Computed values

* Zr5PdZn4 (space group P4/mmm): r²SCAN absorption of a small sphere in water (400 to 700 nm) 16 μm²/μm³, absorption of a small sphere in water (700 to 1350 nm) 4.9 μm²/μm³
* triclinic CeHf3O8 (space group P1): r²SCAN mean phonon frequency (Ce) 173 cm-1, mean phonon frequency (Hf) 157 cm-1, mean phonon frequency (O) 436 cm-1
* F-43m BP(110) on R-3m AgScO2(01-12), fit 4: r²SCAN+rVV10 with HSE06 band edges valence offset (film less substrate) 1.77 eV, conduction offset (film less substrate) 0.193 eV
* tetragonal BeMg3S4 (space group I-42m): GW (G₀W₀@HSE06) calculated band gap 5.3 eV
* Cu2Zn8Ga (space group C2/m): r²SCAN field gradient Vzz (Cu) 2.51 ×10²¹ V/m², field gradient's asymmetry (Cu) 0.07, quadrupole coupling size (Cu) 13.4 MHz, highest NQR line (Cu) 6.68 MHz, field gradient Vzz (Ga) 8.54 ×10²¹ V/m², field gradient's asymmetry (Ga) 0.51
* SrSnHgO2Br2 (space group Cm), on the lattice of SrSnHgO2Cl2: r²SCAN lowest optical phonon at the zone centre (negative if imaginary) 58.54 cm⁻¹, mean electronic relative permittivity 4.883, long-wavelength refractive index (mean over directions) 2.210
* rhombohedral Ga4AlSb5 (space group R3m), neutral aluminum vacancy, under aluminum-rich conditions: r²SCAN+rVV10 defect formation energy 2.5 eV
* amorphous W25O75, phosphorus substituting for tungsten, average over sites: HSE06 (remark: this method failed its lab check; a learned potential made the glass; the carrier often lies away from the defect) transition level above valence band (-1/-2) 3.44 eV, transition level below conduction band (-1/-2) 0.33 eV
* Sr2CuGa (space group Amm2), spin-orbit: if heavy: r²SCAN with the coupling to phonons Sommerfeld coefficient γ in r2SCAN, with any correction for spin-orbit coupling 9.00 mJ/(mol K²)
* hexagonal tungsten ditelluride (space group P-6m2): r²SCAN + SOC (remark: The undoped crystal's own electrons and holes change the coefficient by 10 μV/K or more up to 10¹⁹ per cm³ at 900 K, and the second set's often at heavier doping and lower temperature too. Those values hang on the gap, and on giving electrons and holes the same relaxation time. r2SCAN usually makes a gap too narrow. HSE06 gives these bands a gap of 0.97 eV) undoped carriers of each sign (600 K) 5.4e+16 per cm³, undoped carriers of each sign (900 K) 1.5e+18 per cm³
* monoclinic La3ONSe2 (space group C2/m), electron carriers: r²SCAN + SOC highest power factor over relaxation time (300 K) 8.5 ×10¹⁰ W/(m K² s), highest power factor over relaxation time (600 K) 21 ×10¹⁰ W/(m K² s), highest power factor over relaxation time (900 K) 30 ×10¹⁰ W/(m K² s)
* tetragonal MoCrAl (space group I4mm): r²SCAN (remark: metallic, and in good metals electrons carry most of the heat) bulk over shear modulus 1.48, longitudinal sound speed 6.67 km/s, transverse sound speed 3.97 km/s, mean sound speed 4.40 km/s, Debye temperature 540 K, minimum lattice thermal conductivity 1.4 W/(m K)